Computed values

crystal  space group  case  method  result
(100)-oriented GeAsTe₃ surface  P2₁/m, No. 11  top layer Te, then As and, on the other side, top layer Ge, then Te  r2SCAN+rVV10  mean surface energy 0.32 J/m²; mean tensile surface stress averaged over directions 0.7 N/m
(02-21)-oriented MnIn₄SnS₈ surface  R3m, No. 160  top layer 2 S (out of 3 S), then S and, on the other side, top layer S (out of 3 S), then Mn  r2SCAN  mean surface energy 0.38 J/m²; mean tensile surface stress averaged over directions 1.2 N/m
(110)-oriented brownmillerite Sr₂In₂O₅ surface  Ima2, No. 46  top layer half a layer of In, then O  r2SCAN  mean surface energy 1.21 J/m²; empty surface states below conduction bottom 0.34 eV; mean tensile surface stress averaged over directions 0.0 N/m
CuMnTe4  P2/m  (001) surface, ending in half a plane of Te over Cu and, on the other side, ending in half a plane of Te over Te and Mn  r2SCAN+rVV10  mean surface energy 0.56 J/m²; mean tensile surface stress averaged over directions 0.2 N/m
(100)-oriented Heusler LaCu₂In surface  -  top layer 2 Cu, then LaIn and, on the other side, top layer LaIn, then 2 Cu  r2SCAN  mean surface energy 0.98 J/m²; mean tensile surface stress averaged over directions 1.7 N/m
anti-Ruddlesden-Popper Ba4Sb2O  I4/mmm  (101) surface, ending in BaO over Ba and, on the other side, ending in Ba over Sb  r2SCAN+rVV10  mean surface energy 0.62 J/m²; mean tensile surface stress averaged over directions 0.3 N/m
(110)-oriented CuCd₂GaSe₄ surface  I-42m, No. 121  top layer CuGaSe₂, then Cd₂Se₂ and, on the other side, top layer Cd₂Se₂, then CuGaSe₂  r2SCAN+rVV10  mean surface energy 0.51 J/m²; mean tensile surface stress averaged over directions 0.5 N/m
(001)-oriented δ-Y₂S₃ surface  -  top layer S, then Y and, on the other side, top layer YS, then S  r2SCAN  mean surface energy 0.62 J/m²; mean tensile surface stress averaged over directions 0.4 N/m
Sc6Al2O  Fm-3m  (100) surface, ending in Sc2Al2 over Sc4O and, on the other side, ending in Sc4O over Sc2Al2  r2SCAN  mean surface energy 1.30 J/m²; mean tensile surface stress averaged over directions 1.6 N/m
(001)-oriented MgZnSn₂As₄ surface  I-4, No. 82  top layer half a layer of As, then ZnSn and, on the other side, top layer half a layer of As, then MgSn  r2SCAN+rVV10  mean surface energy 0.86 J/m²; mean tensile surface stress averaged over directions 0.9 N/m
(210)-oriented Mg₂CoRh₅B₂ surface  P4/mbm, No. 127  top layer Mg, then CoRh₂ (out of CoRh₃) and Mg and, on the other side, top layer Mg, then Rh (out of CoRh₃) and Mg  r2SCAN  mean surface energy 2.11 J/m²; mean tensile surface stress averaged over directions 1.6 N/m
(111)-oriented ScV₂Al₂₀ surface  Fd-3m, No. 227  top layer Sc, then 3 Al and, on the other side, top layer 3 Al, then 3 Al and 6 Al  r2SCAN  mean surface energy 1.03 J/m²; mean tensile surface stress averaged over directions 2.5 N/m
(10-10)-oriented Pd₂In₃ surface  P-3m1, No. 164  top layer In, then PdIn and, on the other side, top layer PdIn, then PdIn  r2SCAN  mean surface energy 1.02 J/m²; mean tensile surface stress averaged over directions 0.9 N/m
(210)-oriented Ti₃VN₄ surface  Pm-3m, No. 221  top layer Ti₂N₂, then TiVN₂ and, on the other side, top layer TiVN₂, then Ti₂N₂  r2SCAN  mean surface energy 2.30 J/m²; mean tensile surface stress averaged over directions 2.2 N/m
(10-11)-oriented MgCr₃(SO₄)₆ surface  R3, No. 146  top layer 2 O, then Mg, half a layer of O and S and, on the other side, top layer half a layer of O, then 2 O  r2SCAN  mean surface energy 0.80 J/m²; mean tensile surface stress averaged over directions 0.2 N/m
(001)-oriented AgGaGeSe₄ surface  I-4, No. 82  top layer half a layer of Ge, then 2 Se  r2SCAN+rVV10  mean surface energy 0.62 J/m²; filled surface states above valence top 0.15 eV; empty surface states below conduction bottom 0.35 eV; mean tensile surface stress averaged over directions 0.9 N/m
LaPd2In  P63/mmc  (0001) surface, ending in La over Pd and, on the other side, ending in Pd over In  r2SCAN  mean surface energy 1.09 J/m²; mean tensile surface stress averaged over directions 0.5 N/m
(110)-oriented Ba₂TbNbO₆ surface  I4/m, No. 87  top layer O, then 2 Ba and, on the other side, top layer O, then TbNbO₂  r2SCAN  mean surface energy 1.06 J/m²; filled surface states above valence top 0.73 eV; mean tensile surface stress averaged over directions 1.2 N/m
(10-11)-oriented CdS surface  P6₃mc, No. 186  top layer S, then Cd and Cd and, on the other side, top layer Cd, then S and S  r2SCAN+rVV10  mean surface energy 0.80 J/m²; mean tensile surface stress averaged over directions 0.1 N/m
Fe2TiGa  Fm-3m  (111) surface, ending in Ti over Fe and, on the other side, ending in Fe over Ga  r2SCAN  mean surface energy 1.91 J/m²; mean tensile surface stress averaged over directions 1.3 N/m
(311)-oriented AlCr₄Se₈ surface  F-43m, No. 216  top layer Cr, then 2 Se (out of 3 Se) and Cr and, on the other side, top layer Se (out of 3 Se), then Se, Al and 2 Cr  r2SCAN  mean surface energy 0.47 J/m²; mean tensile surface stress averaged over directions 0.6 N/m
(001)-oriented Sc₃Ni₂Si₃ surface  Cmcm, No. 63  top layer ScSi, then Sc and, on the other side, top layer Sc, then Ni  r2SCAN  mean surface energy 1.60 J/m²; mean tensile surface stress averaged over directions 1.0 N/m
(111)-oriented half-Heusler ZrCoBi surface  -  top layer Bi, then Co and, on the other side, top layer Zr, then Co  r2SCAN  mean surface energy 1.69 J/m²; mean tensile surface stress averaged over directions 1.8 N/m